compound; symmetry; functional; result
Ba3 O6 Pt1 V1; R-3c; PBE+U; unit cell volume (hexagonal axes, 66 atoms) 1049 Å³
PaRu2Al; Fm-3m; r²SCAN; unit cell volume (16 atoms) 274.7 Å³
As2 Cd1 Mg1 Na2; P-4m2; PBEsol+D3(BJ); "unit cell volume 130.1 Å³; number of formula units Z 1"
Be1 Cd1 Hg1 S3; P3m1; r²SCAN; unit cell volume (6 atoms) 130.6 Å³
Ce1 Co15 Li1 S32 Zn7; R3m; r²SCAN; "unit cell volume (hexagonal axes, 168 atoms) 2715 Å³; volume per atom 16.16 Å³"
GdC2; I4/mmm; DFT-LDA; unit cell volume (Z = 2) 81.36 Å³
Au1 Tl2; I4/mcm; r²SCAN; unit cell volume (Z = 4) 307.1 Å³
Ge1 Pt1 Te1; Pmn2_1; r²SCAN; unit cell volume (Z = 2) 129.7 Å³
ordered W0.5Mo0.5S0.5Se1.5; P2_1/m; PET-OMat-S+D3(BJ) (machine-learned potential); "unit cell volume 232.0 Å³; number of atoms in the cell 12"
Ca2 Fe1 Mn1 O5; Pnma; r2SCAN+U; "unit cell volume 442.4 Å³; number of atoms in the cell 36"
scandium(III) selenide; R-3m; r2SCAN+rVV10; "unit cell volume (hexagonal axes) 363.8 Å³; number of formula units Z 3"
Al1 Co1 Cs1 F6; Imma; PBE+U; unit cell volume (Z = 4) 546.5 Å³